DFT results

PBEsol gives monoclinic PdAuBi4 (P2_1/c, No. 14) a cell volume V (Z = 2) of 315.8 Å³.

r2SCAN gives orthorhombic Sc2Cu5Ga3 (Cmc2_1, No. 36) a cell volume V of 582.8 Å³ and a number of atoms in the cell of 40.

PBEsol gives monoclinic AgAuN2O6 (P2, No. 3) a cell volume V (Z = 1) of 131.8 Å³.

PET-OMat-S (machine-learned potential) gives pyrite-type ZnSe2 (Pa-3) a cell volume V of 259.6 Å³ and a number of atoms in the cell of 12.

PET-MAD-S 1.6 (machine-learned potential) predicts that trigonal Be3Cd3Se2Te4 (P3m1, No. 156) has a cell volume V of 321.1 Å³, a number of formula units Z of 1 and a volume per atom of 26.76 Å³.

PBEsol gives cubic double perovskite barium bismuthate a cell volume V of 665.4 Å³ and a number of atoms in the cell of 40.

r2SCAN+rVV10 predicts that rhombohedral Ti3TaS8 (R-3m, No. 166) has a cell volume V (hexagonal axes, 36 atoms) of 714.2 Å³.

r2SCAN gives rhombohedral K2YNb6Cl18 (R-3, No. 148) a cell volume V (hexagonal axes, 81 atoms) of 1943 Å³.

MACE-MPA-0 (machine-learned potential) gives Y2Ni3MnGe4 (P-4m2) a cell volume V (10 atoms) of 166.0 Å³ and a volume per atom of 16.60 Å³.

PET-OMAD-S (machine-learned potential) gives monoclinic Ge2Bi2Te5 (Cm, No. 8) a cell volume V of 562.6 Å³ and a number of atoms in the cell of 18.

r2SCAN predicts that CdIn2GeAs4 (I-42m) has a cell volume V of 430.3 Å³ and a number of atoms in the cell of 16.

r2SCAN gives CaMgPb2P4 (I-4) a cell volume V of 458.4 Å³ and a number of formula units Z of 2.

PBEsol predicts that tetragonal In4GeP2Te (I-42m, No. 121) has a cell volume V (Z = 2) of 457.8 Å³.

r2SCAN predicts that tetragonal PaPd6Pb (P4/mmm, No. 123) has a cell volume V (8 atoms) of 138.2 Å³ and a volume per atom of 17.27 Å³.

r2SCAN+U predicts that rhombohedral Cr3WO6 (R-3, No. 148) has a cell volume V (hexagonal axes) of 333.6 Å³ and a number of formula units Z of 3.

LDA predicts that NbPd2 (Immm) has a cell volume V of 89.66 Å³, a number of formula units Z of 2 and a volume per atom of 14.94 Å³.